DFT results

## MgYCu4 in F-43m
DFT (r2SCAN) results
conventional cell volume (24 atoms): 368.4 Å³

## NiMoO4 in P2/c
r2SCAN+U+rVV10 results
unit-cell volume (Z = 2): 138.8 Å³
volume per atom: 11.57 Å³

## ZnO in F-43m
DFT (PBE) results
cell volume (8 atoms): 99.11 Å³

## WSi5C6 in P3m1
MS-B86bl results
unit cell volume: 130.5 Å³
number of formula units Z: 1

## Ag9Cu in C2/m
GFN1-xTB (tight binding) results
conventional cell volume (20 atoms): 369.2 Å³

## Ca2SrO3 in P-3m1
DFT (LDA) results
unit cell volume: 84.43 Å³
number of atoms in the cell: 6

## Hf2Ti2NbN5 in R-3m
r2SCAN+SOC results
conventional cell volume (hexagonal axes): 319.0 Å³
number of atoms in the cell: 30

## FeRe2CSn in P4/mmm
MACE-MPA-0 (machine-learned potential) results
remark: not the ground state
cell volume (Z = 1): 64.83 Å³
volume per atom: 12.97 Å³

## perovskite YGaO3 in Pnma
DFT (PBEsol) results
volume of the unit cell: 218.8 Å³
number of atoms in the cell: 20

## Ge2Sb2Te5 in R-3m
r2SCAN+D4 results
cell volume V (hexagonal axes): 818.9 Å³
number of formula units Z: 3
volume per atom: 30.33 Å³

## RbCaSbCl6 in P312
DFT (LDA) results
remark: doubtful: it relaxed to a cell whose proportions differ from the given one's by over 8%
conventional cell volume: 267.8 Å³
number of atoms in the cell: 9

## HoRu2Si2 in I4/mmm
DFT (r2SCAN) results
unit cell volume: 163.7 Å³
number of atoms in the cell: 10

## Na2LaScTe4 in P2/m
PET-OMat-S (machine-learned potential) results
conventional cell volume: 259.4 Å³
number of formula units Z: 1
volume per atom: 32.43 Å³

## Sc3SeS2 in P63/mmc
DFT (r2SCAN) results
unit-cell volume: 222.8 Å³
number of formula units Z: 2

## Sc15N17 in P4/nmm
r2SCAN+rVV10 results
unit cell volume: 748.8 Å³
number of formula units Z: 2

## Pt2AgGa in Fmmm
DFT (PBEsol) results
cell volume V: 241.0 Å³
number of formula units Z: 4

## NaTlCa2Br6 in R3
r2SCAN+rVV10 results
volume of the conventional unit cell (hexagonal axes): 978.0 Å³
number of atoms in the cell: 30

## Ca4Bi2O9 in R-3c
DFT (r2SCAN) results
cell volume V (hexagonal axes): 1392 Å³
number of formula units Z: 6

## Ni5SnP in P4/mmm
DFT (r2SCAN) results
volume of the conventional unit cell (Z = 1): 84.95 Å³

## KAgGeF6 in P312
r2SCAN+rVV10 results
volume of the conventional unit cell (9 atoms): 145.0 Å³

## BaF2 in P-62m
BLYP results
volume of the conventional unit cell: 170.1 Å³
number of atoms in the cell: 9

## Dy4Fe13B4 in Cmmm
DFT (PBE) results
conventional cell volume: 592.2 Å³
number of formula units Z: 2

## ZrTiSe4 in P2/m
BEEF-vdW results
remark: doubtful: it relaxed to a cell whose proportions differ from the given one's by over 8%
volume of the unit cell: 155.9 Å³
number of atoms in the cell: 6

## InTa3N6 in P-31m
DFT (r2SCAN) results
unit-cell volume (10 atoms): 135.2 Å³
volume per atom: 13.52 Å³

## Sn5Ge in Ccce
DFT (r2SCAN) results
unit-cell volume (48 atoms): 1632 Å³

## YAlN2 in P-6m2
DFT (r2SCAN) results
unit cell volume: 55.92 Å³
number of atoms in the cell: 4
volume per atom: 13.98 Å³

## SiGeO4 in C2221
MACE-MPA-0 (machine-learned potential) results
cell volume V: 376.2 Å³
number of formula units Z: 4

## Al2GaN3 in P-3m1
PET-OMAD-S (machine-learned potential) results
unit cell volume: 52.01 Å³
number of atoms in the cell: 6

## NiAu6 in R-3m
DFT (r2SCAN) results
unit cell volume (hexagonal axes, Z = 3): 350.9 Å³

## NbSi23O48 in P1
DFT (r2SCAN) results
cell volume V (72 atoms): 941.8 Å³

## CdZn4STe4 in I-4
DFT (r2SCAN) results
volume of the conventional unit cell (20 atoms): 552.7 Å³
volume per atom: 27.64 Å³

## LuLaCrGa6 in F-43m
PET-OMat-S (machine-learned potential) results
unit cell volume: 694.1 Å³
number of atoms in the cell: 36